Calculations on Ti6GaSb (titanium gallium antimonide) in Pm-3 with PET-OMat-S (machine-learned potential) (remark: without LO-TO splitting) yield a highest Γ-point phonon frequency of 300 cm⁻¹.
With DFT (r2SCAN), we obtain for the (011) surface of ScFe6Ga6 in Immm a work function of 4.22 eV.
With DFT (r2SCAN), we obtain for Y8Ag2Ga in C2/m a net magnetization of 0.035 T and a spin polarization ratio at the Fermi level of 12 %.
Calculations on a (110) slab of Ag2HgGeSe2Te2 in Fmm2 (12.3 Å slab) with DFT (PBEsol) (remark: doubtful: the cells may differ in a second way, such as a distortion that only some of them made, so their differences needn't come from the stated change) yield an E_surf of 0.36 J/m².